Simulation summary

Task: estimate the DFT-PBEsol result for ErFe4Mn (F-43m).
Answer: unit cell volume (24 atoms) 315.3 Å³

Q: What does r²SCAN+rVV10 give for Sb2Te3 (P-3c1)?
A: The unit cell volume is 2395 Å³ and the number of formula units Z is 14.

Q: What does DFT-r2SCAN give for GaAl3AsSb3 (R3m)?
A: The unit cell volume (hexagonal axes) is 662.8 Å³, the number of formula units Z is 3 and the volume per atom is 27.62 Å³.

Task: estimate the r²SCAN+rVV10 result for Br2Sr3Te2 (I2_13).
Answer: unit cell volume (Z = 4) 961.2 Å³

Q: What does PET-OMat-S (machine-learned potential) give for Al4Ir5W (P4/mmm)?
A: The unit cell volume (Z = 1) is 139.8 Å³.

Q: What does WC give for S2SeTeZn4 (I-4)?
A: The unit cell volume is 350.0 Å³ and the number of atoms in the cell is 16.

Q: What does DFT-PBEsol give for GaLi2O4V (C2/m)?
A: The unit cell volume is 141.3 Å³ and the number of atoms in the cell is 16.

Task: estimate the WC result for As4CdSn2Zn (I-4).
Answer: unit cell volume 423.1 Å³ and number of formula units Z 2

Q: What does DFT-PBEsol give for CoTa2 (I4/mcm)?
A: The unit cell volume (Z = 4) is 180.7 Å³.

Task: estimate the DFT-r2SCAN result for NbTa5Te6 (P-62m).
Answer: unit cell volume 257.3 Å³ and number of atoms in the cell 12

Task: estimate the DFT-r2SCAN result for CO2Ti6 (P-31m).
Answer: unit cell volume (Z = 1) 111.3 Å³

Q: What does MACE-MPA-0 (machine-learned potential) give for AlBi2O6Ti (R3)?
A: The unit cell volume (hexagonal axes, 30 atoms) is 361.8 Å³.

Task: estimate the DFT-r2SCAN result for Pb3SSe4Sn2 (Cm).
Answer: unit cell volume (Z = 2) 567.1 Å³ and volume per atom 28.36 Å³

Q: What does r²SCAN+U give for BiNiO3 (R3c)?
A: The unit cell volume (hexagonal axes, Z = 6) is 347.4 Å³.

Q: What does DFT-r2SCAN give for AuCuNa4P2 (C2/m)?
A: The unit cell volume is 323.4 Å³ and the number of formula units Z is 2.

Task: estimate the DFT-PBEsol result for HfO6Pb2Zr (P4mm).
Answer: unit cell volume 142.1 Å³, number of formula units Z 1 and volume per atom 14.21 Å³

Task: estimate the MACE-MPA-0 (machine-learned potential) result for Al2As5B3 (R3m).
Answer: unit cell volume (hexagonal axes, 30 atoms) 528.2 Å³ and volume per atom 17.61 Å³

Q: What does r²SCAN+rVV10 give for Ca4SnTe5 (R-3m)?
A: The unit cell volume (hexagonal axes) is 963.3 Å³ and the number of atoms in the cell is 30.

Task: estimate the DFT-r2SCAN result for MnO4Sc2 (Fd-3m).
Answer: unit cell volume 687.1 Å³, number of formula units Z 8 and volume per atom 12.27 Å³

Task: estimate the DFT-r2SCAN result for MoW3 (R-3m).
Answer: unit cell volume (hexagonal axes, 12 atoms) 190.1 Å³

Task: estimate the DFT-r2SCAN result for PrRu2SiC (Cmcm).
Answer: unit cell volume 315.2 Å³, number of atoms in the cell 20 and volume per atom 15.76 Å³

Q: What does HISS give for Ba2CuPd (R3m)?
A: The unit cell volume (hexagonal axes) is 459.9 Å³ and the number of formula units Z is 3.

Q: What does MACE-MPA-0 (machine-learned potential) give for CaLa2O6Rh (R-3)?
A: The unit cell volume (hexagonal axes, Z = 3) is 419.9 Å³ and the volume per atom is 14.00 Å³.

Q: What does DFT-r2SCAN give for CdHgPb4S4Se2 (P1)?
A: The unit cell volume is 327.0 Å³ and the number of formula units Z is 1.

Task: estimate the r²SCAN+rVV10 result for C34H42Si4 (P-1).
Answer: unit cell volume 824.0 Å³ and number of atoms in the cell 80

Q: What does SevenNet-l3i5 (machine-learned potential) give for BBeSi (F-43m)?
A: The unit cell volume is 110.0 Å³ and the number of formula units Z is 4.

Q: What does DFT-PBEsol give for MgO2Zn (R-3m)?
A: The unit cell volume (hexagonal axes, 12 atoms) is 114.5 Å³.

Task: estimate the DFT-r2SCAN result for Eu6O12Sb (R-3).
Answer: unit cell volume (hexagonal axes, 57 atoms) 812.2 Å³ and volume per atom 14.25 Å³

Task: estimate the r²SCAN+rVV10 result for BaSr2MgBr8 (P2/m).
Answer: unit cell volume (12 atoms) 422.4 Å³

Task: estimate the DFT-r2SCAN result for InNa3O2 (Pmmm).
Answer: unit cell volume 102.2 Å³ and number of formula units Z 1

Task: estimate the DFT-r2SCAN result for NdNiGe (Pnma).
Answer: unit cell volume (Z = 4) 228.6 Å³

Q: What does r²SCAN+U give for CdO3V (P-1)?
A: The unit cell volume (Z = 2) is 116.5 Å³.